r2SCAN meta-GGA gives orthorhombic Ca2ScSe3 in No. 70 a Sc 3d electron count per atom (filled states) of 1.8, an occupied Sc 3d band center relative to the Fermi level of -3.29 eV, a Se 4p electron count per atom (filled states) of 5.2 and an occupied Se 4p band center relative to the Fermi level of -4.59 eV. r2SCAN+rVV10 predicts that monoclinic C8H14Cu2N6O5 in No. 15 has a N 2p electron count per atom (filled states) of 3.9, an occupied N 2p band center relative to the valence band maximum of -4.63 eV, a H 1s electron count per atom (filled states) of 0.6 and an occupied H 1s band center relative to the valence band maximum of -6.24 eV. r2SCAN meta-GGA gives rhombohedral Li7N2I in No. 160 a N 2p electron count per atom (filled states) of 5.0, an occupied N 2p band center relative to the valence band maximum of -0.66 eV, an I 5p electron count per atom (filled states) of 5.6 and an occupied I 5p band center relative to the valence band maximum of -3.66 eV. r2SCAN meta-GGA gives hexagonal La3NiAl3Ge2 in No. 189 an Al 3p electron count per atom (filled states) of 2.1, an occupied Al 3p band center relative to the Fermi level of -2.88 eV, a Ge 4s electron count per atom (filled states) of 1.3, an occupied Ge 4s band center relative to the Fermi level of -8.33 eV, a Ge 4p electron count per atom (filled states) of 2.8 and an occupied Ge 4p band center relative to the Fermi level of -2.23 eV. r2SCAN meta-GGA predicts that orthorhombic BaNb8O14 in No. 55 has a Ba 5p electron count per atom (filled states) of 5.9, an occupied Ba 5p band center relative to the valence band maximum of -12.79 eV, a Nb 4d electron count per atom (filled states) of 3.1, an occupied Nb 4d band center relative to the valence band maximum of -3.59 eV, an O 2p electron count per atom (filled states) of 4.9 and an occupied O 2p band center relative to the valence band maximum of -4.98 eV. r2SCAN meta-GGA gives Yb2Cu(BO3)2 in C2/m a B 2p electron count per atom (filled states) of 1.1, an occupied B 2p band center relative to the Fermi level of -7.65 eV, an O 2p electron count per atom (filled states) of 4.9 and an occupied O 2p band center relative to the Fermi level of -5.93 eV. r2SCAN meta-GGA predicts that rhombohedral Ti8C3ON3 in No. 166 has a Ti 3d electron count per atom (filled states) of 2.6, an occupied Ti 3d band center relative to the Fermi level of -3.43 eV, a C 2p electron count per atom (filled states) of 3.4, an occupied C 2p band center relative to the Fermi level of -3.88 eV, an O 2p electron count per atom (filled states) of 4.9 and an occupied O 2p band center relative to the Fermi level of -8.06 eV. r2SCAN+rVV10 gives orthorhombic RbTlSnS3 in No. 63 a Rb 4p electron count per atom (filled states) of 6.0, an occupied Rb 4p band center relative to the valence band maximum of -10.30 eV, a Tl 6s electron count per atom (filled states) of 1.9, an occupied Tl 6s band center relative to the valence band maximum of -3.84 eV, a Tl 6p electron count per atom (filled states) of 0.9 and a Sn 5s electron count per atom (filled states) of 1.2.